When CsRb2AlAs2 (space group Ibam) is calculated with r²SCAN+rVV10, the conventional cell volume (Z = 4) is 842.9 Å³ and the volume per atom is 35.12 Å³.